First-principles data

According to r2SCAN+SOC, Hf4RuAlC2 in P-6m2, hexagonal has a formation energy from the elements of -0.72 eV atom⁻¹. At the r2SCAN meta-GGA level, Y3Al2Ge2 in Immm, orthorhombic shows a K/G of 1.36, a v_l of 5.69 km/s, a transverse sound velocity of 3.47 km/s, an average speed of sound of 3.83 km/s, a Debye temp. of 404 K and a glass limit of κ_lat of 0.88 W/(m·K). According to r2SCAN meta-GGA, La3Cu2Ag2 in C2/m, monoclinic has a 450 nm reflectance of 44 %, a 550 nm reflectance of 54 %, a 633 nm reflectance of 65 % and a 650 nm reflectance of 66 %. According to r2SCAN meta-GGA, La2Rh2Pd4B in P4/mmm has a La 5d orbital occupancy per atom of 2.1, an occupied La 5d band centre relative to E_F of -2.87 eV, a La 4f orbital occupancy per atom of 0.2, an occupied La 4f band centre relative to E_F of -2.30 eV, a Rh 4d orbital occupancy per atom of 8.3 and an occupied Rh 4d band centre relative to E_F of -2.32 eV. According to MS-B86bl, Lu4ScIn5 in P4/mmm, tetragonal has an electronic density of states near the Fermi level (within about 0.2 eV) of 0.781 states/eV per atom. According to r2SCAN+rVV10, C10H17NO6 in P21, monoclinic has an energy above the convex hull of 186 meV/atom, an atomisation energy per atom of 4.52 eV atom⁻¹ and a D_calc of 1.53 g/cc. According to r2SCAN+rVV10, RbGd2CuTe4 in Cmcm, orthorhombic has a ⟨μ_spin(Gd)⟩ including induced moments of 7 Bohr magnetons. According to r2SCAN meta-GGA, BaCaRu2O8 in R-3, rhombohedral has an rms atomic displacement of barium per Cartesian direction at 298 K of 0.145 Å, an rms atomic displacement of calcium per Cartesian direction at 298 K of 0.124 Å, an rms atomic displacement of ruthenium per Cartesian direction at 298 K of 0.114 Å and an rms atomic displacement of oxygen per Cartesian direction at 298 K of 0.141 Å. According to r2SCAN meta-GGA, Sr2YAlS5 in Cmc21 has a largest longitudinal component of the piezoelectric stress tensor in any direction of 0.13 C/m², a maximum longitudinal piezoelectric strain coefficient of 2.7 pC/N, a highest piezoelectric d constant for shear deformation of 6.6 pC/N, an absolute value of the hydrostatic piezoelectric charge coefficient of 2.0 pC/N, a maximum longitudinal piezoelectric voltage coefficient of 25.2 mV m/N and a highest thickness coupling coefficient k_t² of 0.2 %. According to r2SCAN+U, Ba2CoInO5 in P21, monoclinic has a c_V(298 K) of 0.361 J/g·K. At the r2SCAN+rVV10 level, Tl3NpSn2Te6 in C2/m, monoclinic shows an occupied Te 5p band centre relative to E_F of -2.09 eV. At the HSE06 hybrid DFT level, Rb2UI2Br4 in C2/m, monoclinic shows a calculated bandgap of 2.89 eV. At the HSEsol level, rhombohedral BiI3 shows an a-axis lattice constant of 7.576 Å and a unit-cell edge length c of 21.163 Å. Experiment gives BiI3 (R-3) a = 7.498 Å (BiI3 type). At the revPBE level, tetragonal FeTe in P4/nmm, tetragonal shows a Fe spin magnetic moment m_s of 2.55 Bohr magnetons. Experimentally, it has an ordered moment of 2 μB (for Fe, approximate value, slight excess Fe, neutron diffraction). According to r2SCAN meta-GGA, Ag on Zn's site next to Ga on Zn's site in wurtzite ZnO in P63mc has a (+/0) defect level above the top of the valence band of 0.13 eV. According to r2SCAN+rVV10, C20H36N4O10 in P-1, triclinic has a shear modulus G of 8.7 GPa, an elastic modulus of 22.8 GPa, a Poisson's coefficient ν of 0.31, a D_calc of 1.42 g/cc, a bulk modulus B of 14.1 GPa and a universal anisotropy factor A_U of 11.